DFT-HSE06 predicts that the point defect $\mathrm{Er_{La}}$ in MgLa$_2$GeO$_6$ (R$\bar{3}$) (remark: 4f levels left out) has a trap level E$_t$ − E$_v$ (2+/0) of 0.69 eV and a trap depth E$_c$ − E$_t$ (2+/0) of 5.31 eV.
DFT-r2SCAN gives LuPuSe2 (R-3m) an on-site magnetic moment m_Pu of 5.25 μ_B.
DFT-r2SCAN gives ScMn5 (Amm2) a net spin moment of 0.00 Bohr magnetons per atom.
r2SCAN+rVV10 shifted to the HSE06 gap predicts that AgTe$_3$I (Pmna) has a real part of the refractive index for E ∥ a at 589 nm of 3.79, a n$_b$(589 nm) of 3.16 and a refractive index n$_c$ at 589 nm of 4.32.
DFT-r2SCAN predicts that Rh2IrCu (P4/mmm) has a rhodium 4d density of states at the Fermi energy per eV per rhodium atom of 0.81, an iridium 5d density of states at the Fermi energy per eV per iridium atom of 0.98 and a copper 3d density of states at the Fermi energy per eV per copper atom of 0.26.
r2SCAN+rVV10 with HSE06 band edges predicts that the point defect $\mathrm{F_{Te}}$ in HgCu$_2$SiTe$_3$S (Cm) (site 2a at 0.64 0 0.19, in the growth that favours it most) (remark: further charges may be stable) has a defect formation energy at the valence band maximum (q = +1) of 0.97 eV and a defect formation energy at the valence band maximum (q = -1) of 1.91 eV.
r2SCAN+rVV10 with HSE06 band edges gives the graphite/monolayer PtSe$_2$ junction (remark: this method failed a lab check: a barrier's change between two contacts, against spectra) an electron barrier height of 0.511 eV and a hole barrier height of 1.23 eV.
r2SCAN+rVV10 gives the (1 0 0) surface of SnPb$_7$Te$_8$ (Fm$\bar{3}$m) (Pb$_4$Te$_4$-terminated, with Pb$_3$SnTe$_4$ beneath, from the bulk band edges) a VBM depth below vacuum of 4.17 eV.
DFT-r2SCAN gives LiK$_2$F$_4$ (C2/m) an E$_{form}$ of -2.56 eV/atom.
DFT-r2SCAN predicts that Mg$_3$CaSe$_4$ (Cm) has a volume per atom of 28.4 Å^3/atom.
DFT-HSE06 predicts that the (1 0 0) surface of Ni$_2$PdCo (I$\bar{4}$m2) (5.4 Å film) (remark: doubtful: the cells may be in different spin or electronic states, so their differences needn't come from the stated change) has a density of states N(E) averaged over approximately E$_F$ ± 0.2 eV of 0.220 states/eV per atom, a near-E$_F$ spin polarization of -4.84 % and a largest atomic spin magnetic moment of 2.414 μ_B.
DFT-r2SCAN gives NaBi3O4Cl2 (Amm2) an energy above the convex hull of 0.0 meV per atom, a cohesive energy E$_c$ of 3.71 eV/atom, a density of 7.03 g/cm3 and a spin-orbit-corrected formation energy per atom of -1.389 eV/atom.
r2SCAN with HSE06 band edges predicts that the point defect $\mathrm{V_{O}}$ in MgNa$_4$TeO$_6$ (C2) (site 4c at 0.23 0.48 0.3) (remark: further charges may be stable) has a zero-phonon line (ZPL) for hole capture at q = 0 of 2.47 eV and a mean phonon energy ħω for hole capture at q = 0 of 51 meV.
DFT-r2SCAN gives BaPdAs2 (Cmcm) a percent expansion of the a axis for 1% volume expansion of 0.37, an axial strain ε$_b$ (%) at a volume strain of 1% of 0.32 and a percentage lattice strain Δc/c at 1% volume dilatation of 0.31.
r2SCAN + SOC gives Rh$_2$Ni$_5$Co (I4/mmm) a cobalt orbital moment m$_{orb}$ for S ∥ c of 0.073 μ_B and an orbital magnetic moment of cobalt with spins along the a axis of 0.076 μ_B.
HISS predicts that V$_2$Zn$_2$MgO$_8$ (C2/m) has a bulk elastic modulus of 136 GPa.
r2SCAN+rVV10 gives amorphous C38Si24B20N18 at 3.048 g/cm³ (remark: a learned potential made the glass; this method failed its lab check; its conductivities tend to be low) a vibrational thermal conductivity at 600 K in the Allen–Feldman model of 2.05 W/(m·K).
MS0 gives In$_2$Ga$_4$AsP$_3$BiSb (C2) a density of states N(E) averaged over approximately E$_F$ ± 0.4 eV of 0.055 states/eV per atom.
r2SCAN+rVV10 predicts that Mo$_3$S$_5$Se (P3m1) has a length of lattice vector a of 3.196 Å and a c-axis lattice parameter of 18.74 Å.
DFT-r2SCAN predicts that Na3Ca2BiO6 (Fddd) has a C$_{11}$ of 145 GPa, a C$_{12}$ of 54.0 GPa, a C$_{13}$ of 43.9 GPa, a C$_{22}$ of 131 GPa, a C$_{23}$ of 47.5 GPa and a C$_{33}$ of 179 GPa.
v2-sregTM gives a free-standing 2D crystal of Sn$_3$MoSe$_8$ (remark: not the ground state) a net spin moment of 0.10 Bohr magnetons per atom.
LAK predicts that Al$_2$NiY (P4/mmm) (remark: doubtful: it includes the strain energy of another functional's geometry) has an enthalpy of mixing ΔH$_{mix}$ from the Pm$\bar{3}$m end members YAl and NiAl of 270.5 meV per atom.
DFT-r2SCAN gives the (1 0 0) surface of Ba$_3$GeO (Pnma) a VBM depth below vacuum of 1.70 eV.
DFT-r2SCAN gives VIrPdS$_4$ (Imma) a ρλ product along the least favorable axis of 46.1 ×10⁻¹⁶ Ω m² and a transport spin polarisation of 7 %.
r2SCAN+rVV10 with HSE06 band edges gives Se on Cd's site in CdZnSe2 (R3m) (remark: further charges may be stable) a zero-phonon transition energy for electron capture by the q = +1 defect of 1.23 eV, a lattice reorganization energy λ (e⁻ capture, initial q = +1) of 0.58 eV, an average phonon energy ⟨ħω⟩ for electron trapping at a defect of charge +1 of 19 meV, a classical ΔE$_b$ for nonradiative electron capture at charge +1 of 0.18 eV, an emission peak energy for radiative electron capture in charge state +1 of 0.65 eV and a PL FWHM (300 K, electron capture, initial charge +1) of 0.42 eV.
DFT-HSE06 gives CaAlGeF (P4/nmm) a theoretical E$_{gap}$ of 0.28 eV.
DFT-r2SCAN gives Zn$_3$Ni$_4$Nb$_2$ (P$\bar{3}$m1) a free-carrier plasma energy without interband screening of 3.39 eV, a lowest unscreened intraband plasma energy over electric-field directions of 3.24 eV, a first (lowest) plasmon energy of 15.35 eV, an opaque-surface solar absorptance α$_{sol}$ of 44 %, a visible light transmittance of a 10 nm film of 18 % and a bandwidth of hyperbolic dispersion of 0.00 eV.
DD-RSH-CAM predicts that Sc3BO6 (Pnma) has a theoretical DD-RSH-CAM direct–fundamental gap difference E$_g$,dir − E$_g$ of 0.22 eV.
DFT-r2SCAN gives Ni3PdGe4 (Pm) a 400–700 nm absorption cross section per volume of a sphere in water in the small-particle limit of 14 μm²/μm³ and a 700–1350 nm absorption cross section per volume of a sphere in water in the small-particle limit of 5.4 μm²/μm³.
DFT-r2SCAN predicts that Cu3NbTeSe3 (R3m) has an ab-plane hole mass of 0.77 m_0 and a m$_h$* (∥ c) of 0.60 m_0.
PET-OMat-S (machine-learned potential) predicts that Pb$_5$SrTe$_6$ (C2/m) has a lowest optical-branch frequency at the BZ center (negative for an imaginary mode) of 19.46 cm^-1.
r2SCAN+U gives monoclinic MoGd$_2$O$_6$ a density of 7.07 g/cm3 and an energy above the convex hull of competing phases of -51 meV per atom.